Simulation summary

triclinic C3H5N9 [P-1, no. 2] (under an applied pressure of 1.5 GPa) was studied in HSE06+BSE, where its binding energy of the first direct exciton equals 1.188 eV, its spectral position of the lowest-energy bright exciton equals 3.634 eV and its n(589 nm) with excitonic effects equals 1.835.